Simulation summary

## orthorhombic Rh5NiMn6 in Immm, no. 71
r²SCAN results
volume: 14 Å³ per atom

## SmAuSb2 in P4/nmm
r2SCAN+rVV10 results
volume: 24 Å³ per atom

## hexagonal GaPdSc in P-62m, no. 189
r²SCAN results
volume: 17 Å³ per atom

## Ir2Ga13 in P-1
r²SCAN results
volume: 18 Å³ per atom